First-principles data

compound & symmetry & case & method & result \\
\hline
Al$_{4}$CuGaW$_{2}$ & P$\bar{4}$m2 & - & r²SCAN & crystallographic density D$_{x}$ 8.80 g/cm³; formation energy ΔE$_{cp}$ relative to the most competing phases 22 meV/atom; cohesive energy 4.79 eV atom⁻¹; N(E$_{F}$) 0.10 per eV per atom \\
Y6CAs2S3 & C2/m & - & MACE-MPA-0 (machine-learned potential) & average volume per atom 21.9 Å³ per atom \\
SrMg$_{2}$Sb$_{2}$ (10$\bar{1}$1) (P$\bar{3}$m1)/zirconium triselenide (001) (P2$_{1}$/m) stack & - & - & r2SCAN+rVV10 & separation work 0.53 J/m2; minimum atom–atom distance between film and substrate 2.69 Å \\
rhombohedral Ir$_{3}$Te$_{8}$ & - & - & r2SCAN+rVV10 & N(E$_{F}$) including spin-orbit coupling 0.33 per eV per atom \\
B19 MoRh & - & - & r²SCAN & Mo 4d contribution to N(E$_{F}$) in states per eV per Mo atom 0.84; Rh 4d contribution to N(E$_{F}$) in states per eV per Rh atom 0.46 \\
AgB$_{4}$FO$_{6}$ & C2 & - & r²SCAN & Kurtz–Perry effective second-harmonic generation coefficient d$_{KP}$ 0.90 pm/V; largest nonlinear optical coefficient d with fundamental and second harmonic polarised in the same direction 1.34 pm/V; Miller's rule coefficient Δ 0.263 pm/V \\
Hf$_{2}$Ni$_{3}$Pt$_{3}$ & P6$_{3}$/mmc & yttrium substituting for hafnium (site 2 of 2), 1-in-12 replacement & SOGGA & average DOS within approximately ±0.4 eV of the Fermi level 0.386 states/eV per atom \\
Fe$_{2}$Ge$_{4}$Sc$_{3}$ & P$\bar{1}$ & - & r²SCAN & compression modulus 99 GPa \\
GeSiC & I-4m2 & - & PET-OMat-S (machine-learned potential) & formation enthalpy 0.33 eV atom⁻¹ \\
Ni$_{7}$Sn & Fm$\bar{3}$m & - & r²SCAN & L* 83; CIELAB red-green coordinate a* -1; CIE 1976 b* coordinate 2; metric chroma C*$_{ab}$ 2 \\
LuNbGe4 & Amm2 & - & HSE & calculated VBM–CBM gap 0.00 eV \\
La6Ti3O5Se9 & C2/m & - & r²SCAN & shortest Ti–O bond length 1.78 Å; shortest La–O bond length 2.40 Å; shortest Ti–Se bond length 2.62 Å; shortest La–Se bond length 2.97 Å \\